{"formula": "InAl₃N₂As₂", "sg": "P3m1", "xc": "r2SCAN meta-GGA", "cell volume [Å³]": 140.2, "number of atoms in the cell": 8, "volume per atom [Å³]": 17.53}
{"formula": "Sr₂OTe", "sg": "Cmcm", "xc": "HSE06 hybrid DFT", "cell volume (16 atoms) [Å³]": 457.3}
{"formula": "Nb14VGa", "sg": "P4/mmm", "xc": "r2SCAN meta-GGA", "cell volume [Å³]": 282.2, "number of formula units Z": 1, "volume per atom [Å³]": 17.64}
{"formula": "Pd₂Ni₂GeSi", "sg": "P4mm", "xc": "WC", "cell volume [Å³]": 78.08, "number of formula units Z": 1, "volume per atom [Å³]": 13.01}
{"formula": "BaCuMnS₃", "sg": "P2₁/m", "xc": "SevenNet-0 (machine-learned potential)", "cell volume [Å³]": 258.4, "number of atoms in the cell": 12}
{"formula": "TiNbAlC", "sg": "P-3m1", "xc": "DFT (PBEsol)", "cell volume (Z = 2) [Å³]": 112.1, "volume per atom [Å³]": 14.01}
{"formula": "TeS", "sg": "C2", "xc": "rVV10", "remark": "doubtful: it relaxed to a cell whose proportions differ from the given one's by over 8%", "cell volume (Z = 6) [Å³]": 349.9, "volume per atom [Å³]": 29.16}
{"formula": "Mg₂Zn₄SSe₅", "sg": "Cm", "xc": "DFT (PBEsol)", "cell volume [Å³]": 552.0, "number of formula units Z": 2}
{"formula": "SnSi₅", "sg": "C2/m", "xc": "PET-MAD-S 1.6 (machine-learned potential)", "cell volume [Å³]": 535.8, "number of formula units Z": 4}
{"formula": "Mg₃ZnO₄", "sg": "Pm", "xc": "SevenNet-0 (machine-learned potential)", "cell volume [Å³]": 196.9, "number of formula units Z": 2}
{"formula": "ScKSe₂", "sg": "R3m", "xc": "r2SCAN meta-GGA", "cell volume (hexagonal axes, 12 atoms) [Å³]": 344.2}
{"formula": "HfTiTeS₂Se", "sg": "P1", "xc": "r2SCAN+D3(BJ)", "cell volume [Å³]": 289.4, "number of formula units Z": 2, "volume per atom [Å³]": 24.12}
{"formula": "wurtzite boron monophosphide", "xc": "PET-MAD-S 1.6 (machine-learned potential)", "cell volume [Å³]": 46.87, "number of atoms in the cell": 4, "volume per atom [Å³]": 11.72}
{"formula": "Ca2SiSe4", "sg": "P21/m", "xc": "r2SCAN meta-GGA", "cell volume (Z = 2) [Å³]": 359.6}
{"formula": "Y2Hf2Zr3O13", "sg": "P1", "xc": "DFT (PBE)", "cell volume (Z = 1) [Å³]": 243.4}
{"formula": "Au", "sg": "Fm-3m", "xc": "WC", "cell volume (4 atoms) [Å³]": 69.63, "volume per atom [Å³]": 17.41}